First-principles data

GGA-PBE run on orthorhombic F₈MnPt [Imm2, No. 44] finished: magnetic moment per atom = 0.00 μB/atom
r²SCAN run on hexagonal CuEu₂LiSb₂ [P6̄m2, No. 187] finished: magnetic moment per atom = 2.33 μB/atom
GGA-PBEsol run on monoclinic VO₂F (vanadium dioxyfluoride) [Pc, No. 7] finished: magnetic moment per atom = 0.00 μB/atom
r2SCAN0 run on orthorhombic PrP₃O₉ (praseodymium metaphosphate) [C222₁, No. 20] (remark: 4f moments left out) finished: magnetic moment per atom = 0.00 μB/atom
r²SCAN run on tetragonal AsB₄P₃ [I4̄2m, No. 121] finished: magnetic moment per atom = 0.00 μB/atom
GGA-PBE run on orthorhombic CdCsSe₃Y [Cmcm, No. 63] finished: magnetic moment per atom = 0.00 μB/atom
r2SCAN+rVV10 run on BeNiI [P4/nmm] finished: magnetic moment per atom = 0.00 μB/atom
HSE run on orthorhombic H₅NiSr₂ [Pmn2₁, No. 31] finished: magnetic moment per atom = 0.00 μB/atom
r2SCAN+rVV10 run on hexagonal F₆KLaPb [P6̄, No. 174] finished: magnetic moment per atom = 0.00 μB/atom
r²SCAN run on tetragonal BaP₂Zn₂ [I4/mmm, No. 139] finished: magnetic moment per atom = 0.00 μB/atom
r²SCAN run on orthorhombic MgB₄ (magnesium tetraboride) [Pnma, No. 62] finished: magnetic moment per atom = 0.00 μB/atom
r2SCAN+rVV10 run on cubic Cl₆Cs₂S [Fm3̄m, No. 225] finished: magnetic moment per atom = 0.00 μB/atom